First-principles data

We ran r2SCAN with spin–orbit coupling on C16H17NO2 in #2 and found that its valence spin splitting is 0.00 meV, its valence spin splitting coefficient α is 0.00 eV Å, its conduction spin splitting is 0.00 meV and its conduction spin splitting coefficient α is 0.00 eV Å.
We ran r2SCAN on PtFeV6 in #200 and found that its largest spin moment within a sphere is 2.04 μB.
We ran r2SCAN+rVV10 on Bi2AuLa in #139 and found that its band centre from the Fermi level (filled shells, Bi 6s) is -10.97 eV, its electrons per atom (filled shells, Bi 6p) is 3.3 and its band centre from the Fermi level (filled shells, Bi 6p) is -2.59 eV.
We ran r2SCAN+rVV10 on ordered InSb0.125As0.875 in #216 and found that its rms displacement along one axis at 0 K (In) is 0.042 Å, its rms displacement along one axis at 0 K (Sb) is 0.040 Å and its rms displacement along one axis at 0 K (As) is 0.043 Å.
When GaB2 in #191 is calculated with MACE-MPA-0 (machine-learned potential), the volume is 9.5 Å³/atom.
We ran HSE06 on LiBaBiICl5 in P1 (remark: doubtful: it includes the strain energy of another functional's geometry) and found that its energy of formation is -1.69 eV/atom.
We ran PBE+D3 on γ-InSe and found that its volume is 29.3 Å³/atom.
We ran r2SCAN on MoYN3 in #26 and found that its energy of formation is -1.09 eV/atom.
We ran PBEsol on InFeGaF6 in C2 and found that its lowest optical phonon at the zone centre (negative if imaginary) is -51.90 cm⁻¹.
We ran r2SCAN on Rh2SrAs2 in #139 and found that its states at the Fermi level is 0.63 per eV per atom.
When Li5NBr2 in Immm is calculated with r2SCAN, the vibrational free energy (50 K) is 54 meV/atom, the vibrational free energy (100 K) is 51 meV/atom, the vibrational free energy (200 K) is 37 meV/atom, the vibrational free energy (298 K) is 15 meV/atom, the vibrational free energy (600 K) is -91 meV/atom and the vibrational free energy (1000 K) is -289 meV/atom.
When ZnCdCuF6 in #15 is calculated with r2SCAN+U, the volume is 12.6 Å³/atom.
When Ru5CuBaO11 in #186 is calculated with r2SCAN, the energy above hull is 19 meV/atom, the cohesive energy is 5.16 eV/atom and the density is 7.10 g/cm³.
When Pt2Pd9Rh in #123 is calculated with r2SCAN, the energy of formation is 0.01 eV/atom.
We ran r2SCAN on ScB3O6 in #146 and found that its density is 3.63 g/cm³, its energy above competing phases is 203 meV/atom and its cohesive energy is 6.64 eV/atom.
We ran r2SCAN on InZrRh2 in #139 and found that its electron phonon coupling lambda is 0.21, its three lowest branches share of lambda is 47 %, its superconducting temperature is 0.00 K, its superconducting temperature anisotropic is 0.00 K, its Sommerfeld coefficient with phonon enhancement is 3.3 mJ/(K² mol of formula units) and its states of both spins at Fermi level is 0.29 per eV per atom.
We ran r2SCAN on Ir2RhYB in #123 and found that its interband ε2 (3 eV) is 21 and its interband ε2 (5 eV) is 11.
We ran HSE06 on Rh2CaO4 in #62 and found that its electronic permittivity is 6.18, its refractive index is 2.49, its birefringence is 0.196, its reflectance below the gap is 0.182 and its electronic polarisability is 11.5 Å³ per formula unit.
We ran r2SCAN with spin–orbit coupling on n-type conduction in cubic AlPrO3 and found that its Seebeck coefficient at 600 K (doping 1e+18 per cm³) is -530 μV/K, its Seebeck coefficient at 600 K (doping 1e+19 per cm³) is -334 μV/K, its Seebeck coefficient at 600 K (doping 1e+20 per cm³) is -152 μV/K and its Seebeck coefficient at 600 K (doping 1e+21 per cm³) is -43 μV/K.
When CsMgAs in C2/m is calculated with PBEsol, the lowest optical phonon at the zone centre (negative if imaginary) is 44.26 cm⁻¹.
When Pb3Hg3S4Te2 in P3m1 is calculated with HSE06 (remark: doubtful: it includes the strain energy of another functional's geometry), the energy of formation is -0.26 eV/atom.
When CaAuIn in P-62m is calculated with r2SCAN, the colour CIELAB (L*) is 83, the colour CIELAB (a*) is -1, the colour CIELAB (b*) is 9 and the colour CIELAB (C*) is 9.
We ran r2SCAN+rVV10 on C16H12Cl2CuN2O6 in #2 and found that its energy of formation is -0.15 eV/atom.
We ran LDA on HfMnCoPt in Pmmm and found that its volume is 13.8 Å³/atom.